Simulation summary

When SnPb2O6 (space group C2/m) is calculated with SevenNet-0 (machine-learned potential), the volume of the unit cell is 244.9 Å³ and the number of formula units Z is 2.

When Cd2Sb2O7 (cadmium pyroantimonate) (space group C2/m, monoclinic) is calculated with r2SCAN, the cell volume V (22 atoms) is 343.2 Å³ and the volume per atom is 15.60 Å³.